{"compound": "HfTiO4", "space_group": "P1", "system": "electrons", "method": "HSE06 + SOC", "remark": "The electrons are so heavy that they may hop rather than move in bands, which the calculation assumes", "Seebeck coefficient at 900 K (doping 1e+18 per cm³) [μV/K]": -798, "Seebeck coefficient at 900 K (doping 1e+19 per cm³) [μV/K]": -600, "Seebeck coefficient at 900 K (doping 1e+20 per cm³) [μV/K]": -401, "Seebeck coefficient at 900 K (doping 1e+21 per cm³) [μV/K]": -203}
{"compound": "Ti2PdCu", "space_group": "P4/mmm", "method": "r2SCAN", "interband ε2 (0.5 eV)": 73, "interband ε2 (0.75 eV)": 39, "interband ε2 (1 eV)": 32, "interband ε2 (1.25 eV)": 24, "interband ε2 (1.5 eV)": 18, "interband ε2 (2 eV)": 12}